{"formula": "Pd9GaSb2", "sg": "P4/mmm", "xc": "DFT (r2SCAN)", "plasma frequency [eV]": 2.93, "rms Fermi velocity [×10⁵ m/s]": 3.81, "resistivity times mean free path [×10⁻¹⁶ Ω m²]": 23.6, "lowest plasma frequency [eV]": 2.41, "highest plasma frequency [eV]": 3.16, "resistivity times mean free path along best axis [×10⁻¹⁶ Ω m²]": 20.5}